Calculated properties

rhombohedral Ta$_{3}$MoS$_{6}$ (R3, #146) by PBEsol -> a-axis lattice constant 5.690 Å, lattice constant c 18.35 Å
C54 RuAl$_{2}$, rhenium substituting for ruthenium, 1 in 8 by PBE -> a-axis lattice constant 4.725 Å, b 8.068 Å, lattice constant c 8.892 Å, doped-site bond distance d$_{avg}$, averaged over the 10 nearest neighbours 2.662 Å, change in average atomic volume 0.570 %
indium mononitride (InN), +1.5% biaxial strain in the (0001) plane by PBEsol -> a-axis lattice constant 3.584 Å, lattice constant c 5.634 Å, density 6.827 g/cm³, mean nearest-neighbour distance 2.168 Å, shortest N–neighbor distance in the first coordination shell 2.168 Å, largest N–ligand distance in the first coordination shell 2.169 Å [observed: unstrained InN (P63mc): density = 6.81 g/cm³ (298 K); unstrained InN (wurtzite, P63mc): a = 3.545, c = 5.703 Å (298 K)]
Cr (Im-3m), at 2 GPa by PBEsol -> a-axis lattice constant 2.806 Å, density 7.819 g/cm³, mean nearest-neighbour distance 2.430 Å, shortest Cr–neighbor distance in the first coordination shell 2.430 Å, largest Cr–ligand distance in the first coordination shell 2.430 Å, relative volume change -0.694 % [observed: Cr (Im-3m) at ambient pressure: a = 2.884 Å (synthetic), density = 7.19 g/cm³ (wrought metal)]